Mn2Si (I4/mmm) by r2SCAN => energy above hull 141 meV/atom, cohesive energy 3.91 eV/atom, states at Fermi level 0.30 per eV per atom, unenhanced Sommerfeld coefficient 2.16 mJ/(mol K²), density 6.38 g/cm³; vs measured: Mn2Si (phase not stated): density = 6.2 g/cm³ (288 K)
V4Pd (Fmmm) by r2SCAN => energy above hull 48 meV/atom, cohesive energy 4.65 eV/atom, states at Fermi level 1.11 per eV per atom, unenhanced Sommerfeld coefficient 13.05 mJ/(mol K²), density 7.60 g/cm³
Li4Ba3Bi4 (Immm) by r2SCAN+rVV10 => energy above hull 0.0 meV/atom, cohesive energy 3.08 eV/atom, states at Fermi level 0.14 per eV per atom, unenhanced Sommerfeld coefficient 3.5 mJ/(mol K²), density 6.40 g/cm³, formation energy with spin-orbit coupling -0.942 eV/atom
Nb2Ni3Al (P63/mmc) by r2SCAN => energy above hull 17 meV/atom, cohesive energy 5.44 eV/atom, states at Fermi level 0.94 per eV per atom, unenhanced Sommerfeld coefficient 13.32 mJ/(mol K²), density 8.06 g/cm³